Calculated properties

Calculations on Ba7P3N (space group Cmcm) with r²SCAN+rVV10 yield a J_s of 0.061 T and a spin polarization ratio at the Fermi level of 65 %.

With DFT-r2SCAN, we obtain for Ti2CrMn5B2 (space group P4/mbm) a J_s of 0.64 T and a spin polarization ratio at the Fermi level of -40 %.

With DFT-r2SCAN, we obtain for FeRuRhSi (space group F-43m) a J_s of 1.05 T and a spin polarization ratio at the Fermi level of -54 %.

Calculations on Ni3FeSn2(PO4)6 (space group R3) with r²SCAN+U yield a J_s of 0.054 T and a spin polarization ratio at the Fermi level of 97 %.